1. Ga₄GeS₄ (Pa-3): r2SCAN+rVV10 total magnetic moment per formula unit 0.00 μB
2. Ca₂GaO₅Sc (Ima2): r2SCAN magnetic moment 0.00 μB/formula unit
3. CrLaSi (P4/nmm): LDA (remark: doubtful: the run may have ended in a false, metastable or unconverged electronic or spin state) magnetic moment 0.00 μB/formula unit
4. Au₂FeIn (Pmmm): LDA total spin moment per formula unit 0.00 μB